First-principles data

| compound | symmetry | method | result |
|---|---|---|---|
| ordered Cd0.75Zn0.25Se | P-43m | DFT-HSE06 | computed E_g^dir 1.70 eV |
| Cs3Ag2CuF9 | C2/m | r²SCAN+U | computed E_g^dir 0.21 eV |
| KAuH3 | Cmmm | r²SCAN+rVV10 | computed E_g^dir 0.77 eV |
| lanthanum metaborate | C2/c | DFT-HSE06 | computed E_g^dir 7.41 eV |
| SrCrTeO6 | P-31c | DFT-HSE06 | computed E_g^dir 2.94 eV; computed band gap with SOC 2.90 eV |
| C10H13NaO9 | P-1 | DFT-HSE06 | computed E_g^dir 6.71 eV; computed band gap with SOC 6.69 eV |
| RbInSn3Ge2 | Cmc21 | DFT-HSE06 | computed E_g^dir 0.25 eV |
| HgSb4S8 | C2/c | r²SCAN0 | computed E_g^dir 3.46 eV |
| Gd2TeO6 | P212121 | DFT-HSE06 | computed E_g^dir 5.28 eV; ρ_calc 7.27 g/cm³; energy above the lowest-energy combination of other phases -140 meV/atom |
| CsCuPS3 | P21/c | DFT-HSE06 | computed E_g^dir 3.37 eV; computed band gap with SOC 3.30 eV |
| CsMgNpF6 | Imma | DFT-HSE06 | computed E_g^dir 3.84 eV |
| Ag3PuCl6 | R-3 | r²SCAN+U | computed E_g^dir 1.87 eV; computed band gap with SOC 1.72 eV |
| TlBaSrYCu2O7 | Pm | DFT-HSE06 | computed E_g^dir 2.82 eV; computed band gap with SOC 2.24 eV |
| RbNp2F8 | C2/m | DFT-HSE06 | computed E_g^dir 0.36 eV |
| Sc2Ti3O9 | C2/c | DFT-HSE06 | computed E_g^dir 4.45 eV |
| Na2Sn2Ge2O7 | P-3 | DFT-r2SCAN | computed E_g^dir 3.21 eV; computed band gap with SOC 2.30 eV |